Computed values

compound, space group, method, remark, result
monoclinic SnCl2 (tin dichloride), C2/m, rVV10, -, volume of the unit cell (18 atoms) 499.1 Å³
rhombohedral In2AsSb, R-3m, PBE, -, conventional cell volume (hexagonal axes) 316.6 Å³; number of formula units Z 3
hexagonal intermetallic VRu3, P63/mmc, vdW-DF-C09, -, unit cell volume 106.8 Å³; number of atoms in the cell 8
rhombohedral gallium aluminum antimonide Ga4Al3Sb7, R3m, HISS, -, unit cell volume (hexagonal axes) 1202 Å³; number of atoms in the cell 42
tetragonal magnesium nickel gold nitride MgNi2AuN, P4/mmm, optPBE-vdW, -, volume of the conventional unit cell (5 atoms) 62.50 Å³
C15 uranium dialuminide, -, r²SCAN, doubtful, cell volume 458.5 Å³; number of formula units Z 8; volume per atom 19.10 Å³
Mo2VCr2N5, R3m, PBEsol, doubtful, "unit cell volume (hexagonal axes, 30 atoms) 271.7 Å³"
L12 ScPd3, Pm-3m, SevenNet-0 (machine-learned potential), -, volume of the conventional unit cell (4 atoms) 64.70 Å³; volume per atom 16.18 Å³
orthorhombic Si3Se4, Pbam, PBEsol, doubtful: it relaxed to a cell whose proportions differ from the given one's by over 8%, volume of the conventional unit cell (Z = 2) 286.6 Å³
orthorhombic intermetallic Pd3Ag, Cmmm, r²SCAN, -, unit cell volume 123.5 Å³; number of atoms in the cell 8; volume per atom 15.44 Å³
Ba2NiN2, I4/mmm, HSE06, -, volume of the conventional unit cell (Z = 2) 215.0 Å³
orthorhombic titanium hafnium silicide TiHf2Si6, C222, PET-OMat-S (machine-learned potential), -, cell volume V (18 atoms) 281.2 Å³; volume per atom 15.62 Å³
inverse Heusler Mn2CoSi, -, SevenNet-l3i5 (machine-learned potential), -, cell volume V (16 atoms) 178.3 Å³
tetragonal Al2SbAs, P-4m2, PBE+D3, -, unit cell volume 104.8 Å³; number of formula units Z 1
LiMgPdSn-type TiFeCoSn, -, MACE-MPA-0 (machine-learned potential), -, cell volume 221.2 Å³; number of formula units Z 4
Zn4SiGeSe8, I-4, PET-OMAD-S (machine-learned potential), -, unit cell volume (28 atoms) 642.1 Å³
fcc copper, -, GFN1-xTB (tight binding), -, volume of the unit cell 55.85 Å³; number of atoms in the cell 4; volume per atom 13.96 Å³
rock-salt InN, Fm-3m, MACE-MPA-0 (machine-learned potential), -, volume of the unit cell (8 atoms) 103.5 Å³; volume per atom 12.93 Å³
tetragonal intermetallic Ti3Ni2Al, P4/mmm, r²SCAN, -, unit cell volume (6 atoms) 85.83 Å³; volume per atom 14.31 Å³
monoclinic In4N3P, Pm, r²SCAN, -, unit cell volume (8 atoms) 142.4 Å³; volume per atom 17.79 Å³
InGaSbAs, Pmm2, PBE, -, unit cell volume 119.4 Å³; number of formula units Z 1; volume per atom 29.85 Å³
Li4PdO3, Pmmm, r²SCAN, -, volume of the conventional unit cell 74.64 Å³; number of formula units Z 1
N2H3I3, P21/m, r2SCAN+rVV10, -, cell volume V 325.0 Å³; number of formula units Z 2; volume per atom 20.31 Å³
F, Cmce, r2SCAN+rVV10, -, unit-cell volume 104.1 Å³; number of atoms in the cell 8; volume per atom 13.01 Å³